an independent-particle absorption spectrum (r2SCAN+rVV10, shifted to HSE06's gap) gives As12ReSn2Tc5 in Cmc2_1 (gap: HSE06, wavelength: 2000, thickness: 500) a calculated energy of the absorption threshold above the fundamental gap of 0.22 eV, a RI at 2000 nm of 4.84 and a birefringence Δn at 2000 nm of 0.021.
r2SCAN+U+rVV10 predicts that Cl2CrI2V in C2/c has a crystal density of 4.34 g/cc and a decomposition energy (negative if stable) of 41 meV/atom.
r2SCAN+U predicts that Mn2F5 in C2/c has an energy of the lowest non-ferromagnetic order relative to the ferromagnetic state of -5.2 meV per magnetic atom.
PBE gives elemental iodine in P4_12_12 a net magnetization of 0.00 μB per atom.
PET-OMAD-S (machine-learned potential) predicts that S8Sn2TiZr in C2/m (ε_biax = -3.6% in the (001) plane) has a strain-induced change in total energy of 19.27 meV/atom and a mean in-plane stress σ_∥ (positive = tensile) of -4.233 GPa.
r²SCAN predicts that tribarium tungstate in R-3 has an optical dielectric constant of 4.20, a lowest zone-centre optical mode frequency of 69 cm⁻¹, a highest phonon frequency at Γ with the non-analytical term correction of 793 cm⁻¹ and an average frequency of the IR-active modes of 94 cm⁻¹.
r²SCAN gives LuPd2Pt in P4/mmm an E_f of -0.99 eV atom⁻¹.
r²SCAN gives Li8S6Ti in P6_3cm a lattice thermal conductivity along the most conductive direction at 300 K (BTE, r2SCAN) of 3.84 W/(m K), a Λ_50 at 300 K (phonon BTE, r2SCAN) of 46.2 nm, a lattice contribution to the thermal conductivity at 300 K (directional average, single isotope per element, r2SCAN + BTE) of 3.72 W/(m K) and a τ_4ph⁻¹/τ_tot⁻¹ for heat-carrying modes (r2SCAN-BTE, T = 300 K) of 7 %.
HSE06+D3 gives Hg3AsSe4I in P63mc a net magnetization of 0.00 μB per atom.
HSEsol predicts that K2PtS2 in Immm has a calculated E_g^dir of 3.07 eV, a crystal density of 4.77 g/cc and a decomposition energy (negative if stable) of -110 meV/atom.
In experiments on GaP (F-43m), the thermal conductivity is 0.77 W/(cm K) (300 K, n-type). In experiments on GaP (cubic, F-43m), the thermal conductivity is 0.77 W/(cm K) (300 K). In experiments on GaP (zincblende, F-43m), the thermal conductivity is 0.8 W/(cm K), or 80 W/(m K) (300 K). PET-OMat-S+D3(BJ) (machine-learned potential) gives wurtzite gallium monophosphide a κ_l,avg (300 K) of 107.6 W/(m K), a κ_ph(300 K) perpendicular to the c axis of 111.8 W/(m K), a κ_ph ∥ c at 300 K of 99.13 W/(m K) and an isotopically pure lattice thermal conductivity κ_pure at 300 K, averaged over x, y and z of 119.0 W/(m K).
PBEsol predicts that GaO3Sc in C2/m has a wavenumber of the lowest-lying optical phonon at the Brillouin zone centre (negative if imaginary) of 90.04 cm⁻¹.
HSE06 gives CdCsCuTe2 in I-4m2 a calculated VBM–CBM gap of 2.05 eV.
LDA (VWN) gives 2H-stannic sulfide in P-3m1 (ε_biax = +0.5% in the (0001) plane) a hole conductivity effective mass (directional harmonic mean) of 0.600 mₑ.
PET-MAD-S 1.6 (machine-learned potential) predicts that K2PtBr4 in P4/mmm (-1% biaxial strain in the (001) plane) has a strain-induced change in total energy of 0.809 meV/atom and a mean in-plane stress σ_∥ (positive = tensile) of -0.389 GPa.
rev-vdW-DF2 gives BrCl5Lu2O in Cm a net magnetization of 0.00 μB per atom.
HSE06@PBE predicts that the ordered GeS0.5Te0.5(11-20) surface in R3m (t_film = 4.0 Å) has a calculated direct gap E_g,dir of 1.547 eV.
HSEsol gives AsMgNa in P4/nmm a net magnetization of 0.00 μB per atom.
r2SCAN+rVV10 predicts that BiScTe3 in C2/m has a min. optical phonon freq. of 42 cm⁻¹ and a highest phonon frequency at Γ with the non-analytical term correction of 225 cm⁻¹.
PBEsol gives alpha-Sr2CrO4 in I4/mmm an energy width W of the d bands nearest the Fermi level of 2.20 eV, a largest transfer integral within the frontier d-band manifold of 0.243 eV and a spread in frontier d-orbital energies ε_d of 0.16 eV.
r²SCAN gives TcRhSi2 in Pmn21 an average volume per atom of 13.7 Å3/atom.
DD-r2SCANH gives ordered K0.5Li0.5F in Pna2_1 a calculated VBM–CBM gap of 12.70 eV.
r2SCAN, from the optical spectrum gives In2LiRh in Fm-3m a ħω_p (Drude) of 7.14 eV.
r²SCAN gives Al2C3Th2 in C2/m (wavelength: 633, thickness: 10) a CIELAB chroma C*_ab of 3, a planar-surface α_s of 56 %, a visible light transmission (VLT) at 10 nm film thickness of 29 %, an energy width of the hyperbolic regime of 0.00 eV and a difference in reflectivity between polarization directions at a wavelength of 633 nm of 7 points.
r²SCAN gives Mg2Sc3Si4Zr in Cmcm an average volume per atom of 18.5 Å3/atom.
Measurements on H5RhSr2 (fluorite-type metal lattice, Fm-3m) find a density of 4.2 g/cm³. r²SCAN gives H5RhSr2 in I4mm a crystal density of 4.27 g/cc, a decomposition energy (negative if stable) of -15 meV/atom and a cohesion energy of 3.26 eV atom⁻¹.
PBE gives a Σ5(210) W boundary containing C and H solutes a GB energy of -0.330 J m-2, a grain-boundary embrittlement energy E_emb of 0.286 eV per solute and an e_GB of 0.551 Å.
LDA predicts that InLiMoO4 in Cm (remark: doubtful: it includes the strain energy of another functional's geometry) has an E_f of -1.94 eV atom⁻¹.
r²SCAN gives KInO2 in R-3m a crystal density of 5.33 g/cc, a decomposition energy (negative if stable) of -117 meV/atom and a cohesion energy of 4.05 eV atom⁻¹.
GLLB-SC gives B2NP in P-4m2 (-0.5% strain applied along the [001] axis) a calculated VBM–CBM gap of 0.77 eV.
Slack's formula on r2SCAN+U's elastic constants gives MnO(SeO4) in C2/c a Slack-model lattice thermal conductivity κ_L at 300 K of 6.1 W/(m K).
r2SCAN+rVV10 predicts that KLiBe2F6 in P21 has an average volume per atom of 11.9 Å3/atom.